First-principles data

Calculations on the thorium nickel iodide Th3Ni4I in P-6m2 with r²SCAN+rVV10 yield a unit cell volume of 180.7 Å³ and a number of atoms in the cell of 8.
Calculations on ε-FeHO2 with SevenNet-l3i5 (machine-learned potential) yield a unit cell volume (Z = 2) of 69.09 Å³.
Calculations on α-CaN2Si with r²SCAN-L yield a unit cell volume (Z = 16) of 768.6 Å³ and a volume per atom of 12.01 Å³.
Calculations on AgAlGeS2Se2 in C2 with TM yield a unit cell volume of 321.0 Å³ and a number of atoms in the cell of 14.